Computed values

KNiRuO4 (space group P-1), transition: Curie | r2SCAN disordered spins, mean field | MFA Curie temperature from disordered spin configurations: 414 K
manganese rhodium arsenide MnRhAs (space group Pnma), transition: Curie | PBE disordered spins, mean field | MFA Curie temperature from disordered spin configurations: 904 K
lithium copper iron oxide LiCu3Fe4O12 (space group Im-3), transition: Curie | r2SCAN disordered spins, mean field | MFA Curie temperature from disordered spin configurations: 1470 K